First-principles data

At the r²SCAN0 level, rock-salt HfN (Fm-3m) shows a characteristic Debye temperature Θ of 520 K. In experiments on it, the Debye temperature is 421 K (B1, calorimetric, computed per mole of metal atoms, not per mole of all atoms, low-temperature specific heat).